Within r²SCAN, Ti4Pd3Cu2 (C2/m) is found to have a convex hull distance ΔE$_{hull}$ of 88 meV per atom, a cohesive energy of the solid of 4.68 eV/atom, an electronic density of states at the Fermi level N(E$_F$) of 0.65 per eV per atom, a γ$_{band}$ of 13.77 mJ/(mol K²) and a density of 7.95 g/cm³. La$_2$CoPtGa$_4$Al$_8$ (I4/mmm) was studied in PBEsol+DMFT, where its Sommerfeld parameter γ equals 12.99 mJ/(mol K²). Within r²SCAN, NaMnSb (P4/nmm) is found to have a vibrational entropy S$_{vib}$ at T = 50 K of 14.4 J/(mol K), a vibrational entropy S$_{vib}$ at T = 100 K of 43.8 J/(mol K), a vibrational entropy S$_{vib}$ at T = 200 K of 87.6 J/(mol K), a vibrational entropy S$_{vib}$ at T = 298 K of 115.8 J/(mol K), a vibrational entropy S$_{vib}$ at T = 600 K of 167.1 J/(mol K) and a vibrational entropy S$_{vib}$ at T = 1000 K of 205.2 J/(mol K). Within r²SCAN, CrMn$_3$Pt$_{12}$ (P4/mmm) is found to have a convex hull distance ΔE$_{hull}$ of 2 meV per atom, a cohesive energy of the solid of 5.55 eV/atom, an electronic density of states at the Fermi level N(E$_F$) of 0.83 per eV per atom, a γ$_{band}$ of 31.2 mJ/(mol K²), a density of 17.82 g/cm³ and a formation energy with SOC of -0.448 eV/atom. Sr$_3$TcO$_6$ (P2$_1$/c) was studied in r²SCAN, where its convex hull distance ΔE$_{hull}$ equals 24 meV per atom, its cohesive energy of the solid equals 5.44 eV/atom, its electronic density of states at the Fermi level N(E$_F$) equals 0.20 per eV per atom, its γ$_{band}$ equals 4.6 mJ/(mol K²) and its density equals 5.20 g/cm³. CrTa$_2$SeS$_5$ (Cm) was studied in r2SCAN+rVV10, where its convex hull distance ΔE$_{hull}$ equals 72 meV per atom, its cohesive energy of the solid equals 5.30 eV/atom, its electronic density of states at the Fermi level N(E$_F$) equals 0.39 per eV per atom, its γ$_{band}$ equals 8.19 mJ/(mol K²), its density equals 6.17 g/cm³ and its formation energy with SOC equals -1.019 eV/atom. Within PBEsol+DMFT, TaNbGa2 (Pm) is found to have a Sommerfeld parameter γ of 2.164 mJ/(mol K²). SnVS$_4$ (P$\bar{3}$m1) was studied in PBEsol+DMFT, where its Sommerfeld parameter γ equals 39.198 mJ/(mol K²). Within PBEsol+DMFT, NiAu (Pm$\bar{3}$m) (with the lattice vectors of PdAu) is found to have a Sommerfeld parameter γ of 35.26 mJ/(mol K²). Within PBEsol+DMFT, Ti4Ru2Fe4Ir2ZnGa3 (Fmm2) is found to have a Sommerfeld parameter γ of 63.41 mJ/(mol K²). Within PBEsol+DMFT, TaNb$_2$VN$_4$(11$\bar{2}$0) surface (P$\bar{6}$m2) (thickness t = 4.3 Å) is found to have a Sommerfeld parameter γ of 18.168 mJ/(mol K²). BaZn$_2$SnGe (I4mm) was studied in r²SCAN, where its convex hull distance ΔE$_{hull}$ equals 23 meV per atom, its cohesive energy of the solid equals 2.86 eV/atom, its electronic density of states at the Fermi level N(E$_F$) equals 0.18 per eV per atom, its γ$_{band}$ equals 2.10 mJ/(mol K²), its density equals 6.42 g/cm³ and its formation energy with SOC equals -0.434 eV/atom.